Within r²SCAN+rVV10, Tl2Po5 (space group C2/m) is found to have a wavelength (dip in reflectance) of 390 nm and a reflectance (dip in reflectance) of 50 %.
Zn2HfCl8 (space group C2/m) was studied in r²SCAN+rVV10 shifted to the HSE06 gap, where its refractive index at long wavelengths equals 1.79, its electronic permittivity equals 3.21, its refractive index at 589 nm equals 1.83, its birefringence at long wavelengths equals 0.084, its birefringence at 589 nm equals 0.096 and its Abbe number equals 34.
Within r²SCAN + SOC, monoclinic IrSbAs (space group P21/c, No. 14) (remark: The undoped crystal's own electrons and holes change the coefficient by 10 μV/K or more up to 10¹⁸ per cm³ at 900 K, and the second set's often at heavier doping and lower temperature too. Those values hang on the gap, and on giving electrons and holes the same relaxation time. r2SCAN usually makes a gap too narrow. HSE06 gives these bands a gap of 1.22 eV) is found to have a undoped Seebeck coefficient with scattering by density of states (600 K) of -174 μV/K and a undoped Seebeck coefficient with scattering by density of states (900 K) of 17 μV/K.
A Sn_{In} center in tetragonal InAg2BS4 (space group I-4, No. 82) was studied in r²SCAN with HSE06 band edges (remark: further charges may be stable), where its emission width at 300 K (hole capture at charge -1) equals 0.48 eV.
Within DFT (r2SCAN), rhombohedral InAg2PtSc4 (space group R-3m, No. 166) is found to have a unscreened plasma energy of free electrons of 3.91 eV, a least unscreened plasma energy over polarisations of 3.41 eV, a lowest plasmon of 12.63 eV, a sunlight absorbed by an opaque piece of 46 %, a daylight through a 10 nm film of 37 % and a width of hyperbolic range of 0.00 eV.
An Al_{Ti} center in KTP-type rubidium titanyl phosphate (site 4a at 0.25 0.76 0.82) was studied in hybrid DFT (HSE06), where its transition level above valence band (+1/0) equals 1.18 eV, its transition level below conduction band (+1/0) equals 3.61 eV, its transition level above valence band (0/-1) equals 1.35 eV and its transition level below conduction band (0/-1) equals 3.44 eV.
Within r²SCAN+rVV10, a-Si–Mg–O (20.3 at.% Si, 19.5 at.% Mg and 60.2 at.% O) (remark: a learned potential made the glass) is found to have a Cahill-Pohl minimum thermal conductivity at 300 K of 1.2 W/(m K), a Cahill-Pohl minimum thermal conductivity at high temperature of 1.5 W/(m K), a longitudinal speed of sound of 6.46 km/s and a transverse speed of sound of 3.66 km/s.
Within r²SCAN + SOC, Mn6Ni16As7 (space group Fm-3m) is found to have an orbital moments (spins along a, Mn) of 0.007 μB.
A neutral Ag vacancy in Ag2HgSnTe4 (space group I-4) (Ag-rich) was studied in r²SCAN+rVV10, where its defect formation energy equals 0.18 eV.
tetragonal Zn2GeTe4 (space group I-42m, No. 121) was studied in DFT (r2SCAN), where its powder d equals 137 pm/V, its largest d with pump and harmonic polarised alike equals 187 pm/V and its Miller ratio equals 0.219 pm/V.
Within r²SCAN+rVV10, I4/mmm Ba4Sb2O(001) on F-43m InP(100) is found to have a work of separation of 0.89 J/m², a shortest distance across of 2.80 Å and an interface dipole of -0.96 eV.
Within DFT (r2SCAN), monoclinic Ga3BeNi7Ti (space group P2/m, No. 10) is found to have a volume of 11.4 Å³ per atom.
Within DFT (r2SCAN), tetragonal Ni2PuSi2 (space group I4/mmm, No. 139) is found to have a plasma frequency of 3.67 eV, a rms Fermi velocity of 2.78 ×10⁵ m/s, a resistivity times mean free path of 11.2 ×10⁻¹⁶ Ω m², a lowest plasma frequency of 2.96 eV, a highest plasma frequency of 3.98 eV and a resistivity times mean free path along best axis of 9.72 ×10⁻¹⁶ Ω m².
Within DFT (r2SCAN), Hf6AuSb2 (space group P-62m) is found to have an energy of formation of -0.52 eV per atom.
orthorhombic SnSrBaSe4 (space group Ama2, No. 40) was studied in r²SCAN+rVV10 shifted to the HSE06 gap, where its refractive index at long wavelengths equals 2.37, its electronic permittivity equals 5.61, its refractive index at 589 nm equals 2.55, its birefringence at long wavelengths equals 0.080, its birefringence at 589 nm equals 0.099 and its Abbe number equals 8.6.
Within r²SCAN+rVV10 with HSE06 band edges, Sb on Sn's site in 2H-SnS2 (space group P-3m1) is found to have a unpaired electrons (charge +1) of 0.00, a unpaired electrons (charge 0) of 1 and a unpaired electrons (charge -1) of 0.00.
Within DFT (r2SCAN), cubic NiV6Si (space group Pm-3, No. 200) is found to have a reflectance (450 nm) of 61 %, a reflectance (550 nm) of 65 %, a reflectance (633 nm) of 68 % and a reflectance (650 nm) of 68 %.
Within r²SCAN+rVV10, triclinic C20H40CuN6O8 (space group P-1, No. 2) is found to have a mean Bader charge (N) of -1.20 e, a mean Bader charge (H) of 0.24 e, a mean Bader charge (Cu) of 1.09 e, a mean Bader charge (C) of 0.34 e and a mean Bader charge (O) of -1.28 e.
Within hybrid DFT (HSE06), trigonal Al2Mn3PdZr2 (space group P3m1, No. 156) (+1.6% biaxial strain in the (10-10) plane, other dimensions held) is found to have a calculated band gap of 0.00 eV.
Within DFT (r2SCAN), orthorhombic MnDySi (space group Pnma, No. 62) is found to have a resistivity times mean free path along worst axis of 35.8 ×10⁻¹⁶ Ω m².
tetragonal AuRuNb2 (space group I4/mmm, No. 139) was studied in DFT (r2SCAN), where its field gradient's asymmetry (Nb) equals 0.00, its field gradient Vzz (Ru) equals -1.65 ×10²¹ V/m² and its field gradient's asymmetry (Ru) equals 0.00.
tetragonal Sc2P3N7 (space group P-421m, No. 113) was studied in DFT (r2SCAN), where its largest shear thickness coupling k2 equals 2.0 %, its largest clamped film e31f equals 0.57 C/m² and its largest harvesting figure equals 2.5 GPa.
CoAl5 (space group P-3m1) was studied in MS-PBEl, where its density of states within about 0.2 eV of the Fermi level equals 0.426 states/eV per atom, its spin polarisation near the Fermi level equals -23.11 % and its largest spin moment on one atom equals 0.863 μB.
Within DFT (r2SCAN), orthorhombic CoCuSiS4 (space group Imma, No. 74) is found to have a volume of 15.6 Å³ per atom.